## NaCaOsSiO6 (No. 4)
HSE06 results
formation energy: -2.0 eV per atom

## YInTe2 (R-3m)
HSE06 results
formation energy: -1.2 eV per atom

## CaYBiSe4 (No. 10)
r2SCAN+rVV10 results
formation energy: -1.6 eV per atom

## K2Sn2Se5S (P1)
LDA results
formation energy: -0.6 eV per atom

## Sn7Nb12O44 (P-1)
r2SCAN results
formation energy: -2.5 eV per atom

## AlVO3 (R3c)
r2SCAN+U results
formation energy: -2.9 eV per atom

## Y3Ga2Sn2 (C2/m)
PBEsol results
formation energy: -0.8 eV per atom

## EuCu(CO3)2 (No. 15)
r2SCAN+U results
formation energy: -1.9 eV per atom

## CoMn5O12 (No. 12)
r2SCAN+U+rVV10 results
formation energy: -1.6 eV per atom

## BaGa2TiO6 (No. 160)
r2SCAN results
formation energy: -2.7 eV per atom

## LaPt2Ga (R-3m)
r2SCAN+SOC results
formation energy: -1.0 eV per atom

## magnesium tetrafluoroborate (Mg(BF4)2) (No. 12)
r2SCAN+rVV10 results
formation energy: -3.3 eV per atom